{"formula": "Ca2CrO6W", "sg": "P-1, #2", "xc": "r2SCAN+U", "elastic constant (C44) [GPa]": 87.7, "elastic constant (C55) [GPa]": 54.2, "elastic constant (C66) [GPa]": 131, "elastic constant (C14) [GPa]": -0.4, "elastic constant (C15) [GPa]": 22.5, "elastic constant (C16) [GPa]": 19.3}
{"formula": "HoAu4", "sg": "I4/m", "xc": "r²SCAN", "elastic constant (C16) [GPa]": -6.6}